First-principles data

r2SCAN+U+rVV10 shifted to the HSE06 gap gives RbTiCl$_4$ (C2/c) a calculated onset above band gap of 0.30 eV, an onset of direct absorption at 10 per μm of 4.89 eV, a direct absorption at 589 nm of 0.00 per μm and an efficiency of an ideal solar cell 0.5 μm thick by direct absorption of 3.2 %.

DFT (PBEsol) gives MgMn$_2$Hg$_2$Te$_5$ (Imm2) (on the lattice of MgCd2Hg2Te5) a calculated band gap of 0.00 eV.

r2SCAN+rVV10 gives Zn$_3$In$_2$Se$_6$ (R3) (at 300 K) a median free path (heat carriers) of 110 nm, a median speed (heat carriers) of 1.8 km/s and a median lifetime (heat carriers) of 46 ps.

PET-OMat-S (machine-learned potential) predicts that L21 CrCo$_2$In has a formation energy of 0.20 eV per atom.

r2SCAN+U gives SrMo$_3$(BO$_3$)$_4$ (P1) a field gradient Vzz (Sr) of -5.57 ×10²¹ V/m², a field gradient's asymmetry (Sr) of 0.71, a quadrupole coupling size (Sr) of 41.1 MHz and a highest NQR line (Sr) of 6.56 MHz.

DFT (r2SCAN) predicts that Cu$_2$AuGa (Pmmn) has a quadrupole coupling size (Ga) of 9.95 MHz and a highest NQR line (Ga) of 5.66 MHz.

DFT (r2SCAN) predicts that Pd6MgNp (P4/mmm, #123) has a states at the Fermi level per eV per atom of its element (Np 6d) of 0.44, a states at the Fermi level per eV per atom of its element (Np 5f) of 0.33 and a states at the Fermi level per eV per atom of its element (Pd 4d) of 0.33.

DFT (r2SCAN) predicts that Ca$_3$RuC$_4$ (C2/m) has a nearest neighbours (C–C) of 1.29 Å, a nearest neighbours (Ru–C) of 2.00 Å and a nearest neighbours (Ca–C) of 2.55 Å.